- Ag5Cr2F12 (silver chromium fluoride) (No. 12): r2SCAN+U shifted to the HSE06 gap long-wavelength limit of the optical refractive index n∞ 1.90, high-frequency dielectric constant 3.61, birefringence Δn at long wavelengths 0.319, Δn(589 nm) 2.039, direct absorption onset at α = 1 μm⁻¹ 1.98 eV, computed energy difference ΔE (absorption onset minus band gap) 0.05 eV
- Sr2ZnTe2F2 (No. 115): r2SCAN shifted to the HSE06 gap long-wavelength limit of the optical refractive index n∞ 2.31, high-frequency dielectric constant 5.33, refractive index at a wavelength of 589 nm 2.46, birefringence Δn at long wavelengths 0.096, Δn(589 nm) 0.143, direct absorption onset at α = 1 μm⁻¹ 2.85 eV
- Na3V(CO3)(PO4) (No. 11): r2SCAN+U shifted to the HSE06 gap long-wavelength limit of the optical refractive index n∞ 1.60, high-frequency dielectric constant 2.55, refractive index at a wavelength of 589 nm 1.61, birefringence Δn at long wavelengths 0.083, Δn(589 nm) 0.089, Abbe number 54
- NbS2F2 (No. 2): r2SCAN+rVV10 shifted to the HSE06 gap long-wavelength limit of the optical refractive index n∞ 2.34, high-frequency dielectric constant 5.50, refractive index at a wavelength of 589 nm 2.49, birefringence Δn at long wavelengths 0.157, Δn(589 nm) 0.238, direct absorption onset at α = 1 μm⁻¹ 2.72 eV